First-principles data

formula  space group  method  result
Ba2Sb4SiS10  #135  r2SCAN+rVV10  cell volume V 1740 Å³; number of formula units Z 4
SnCuLu  #186  PBE  cell volume V (6 atoms) 125.1 Å³
Ga2Al2As3Sb  C2  SG4  cell volume V 385.2 Å³; number of atoms in the cell 16
ScZnCuSe3  #8  MACE-MPA-0 (machine-learned potential)  cell volume V 580.9 Å³; number of atoms in the cell 24; volume per atom 24.20 Å³
CsTe4  #14  r2SCANh  cell volume V (20 atoms) 851.0 Å³
Ta4C3SCl  P3m1  r²SCAN  cell volume V 125.9 Å³; number of atoms in the cell 9; volume per atom 13.99 Å³
Sn2Au2LiNa2  #115  r²SCAN  cell volume V (Z = 1) 148.6 Å³
GaF3  R-3c  PBEsol  cell volume V (hexagonal axes, 24 atoms) 281.2 Å³; volume per atom 11.72 Å³
TiHfGe2Si2  #5  MACE-MPA-0 (machine-learned potential)  cell volume V 192.0 Å³; number of formula units Z 2; volume per atom 16.00 Å³
BiLaNa2O4  #13  r²SCAN  cell volume V 247.5 Å³; number of atoms in the cell 16
Al2Ir3Ti  #123  r²SCAN  cell volume V (6 atoms) 83.58 Å³; volume per atom 13.93 Å³
Cd7SnSe4Te4  #6  r2SCAN+rVV10  cell volume V (16 atoms) 411.5 Å³